First-principles data

Within r²SCAN, Hf2GeSi3 (space group Pmmn) is found to have a bulk modulus of 132 GPa.
Within r²SCAN, YCoRu (space group Imma) (remark: metallic, and in good metals electrons carry most of the heat) is found to have a bulk over shear modulus of 3.33, a longitudinal sound speed of 4.78 km/s, a transverse sound speed of 2.21 km/s, a mean sound speed of 2.49 km/s, a Debye temperature of 290 K and a minimum lattice thermal conductivity of 0.78 W/(m K).
Within r²SCAN, Ag2V2O7 (space group C2/c) is found to have a volume of 15.5 Å³/atom.
NaB(OH)4 (space group P21/c) was studied in r2SCAN+rVV10, where its quadrupole coupling size (B) equals 0.194 MHz and its highest NQR line (B) equals 0.108 MHz.
Within r²SCAN, cubic Cu6TiGeSe8 (space group F-43m) is found to have an elastic constant (C11) of 82.9 GPa, an elastic constant (C12) of 66.0 GPa and an elastic constant (C44) of 24.0 GPa.
monoclinic Y2ZnMnO6 (space group C2/m) (spins alternating (010) planes) was studied in PBEsol, where its net magnetic moment equals 0.00 μB/atom.
monoclinic Rb2Pu3RuO12 (space group P2) was studied in r²SCAN, where its electron mass (at 2° from [10−1]) equals 3.3 m_e, its electron mass (along b) equals 10 m_e and its electron mass (at 20° from [101]) equals 18 m_e.
Within r²SCAN, rhombohedral Sr6YAl(BO3)6 (space group R-3) (at 300 K) is found to have a median free path (heat carriers) of 25 nm, a median speed (heat carriers) of 3.1 km/s and a median lifetime (heat carriers) of 7.1 ps.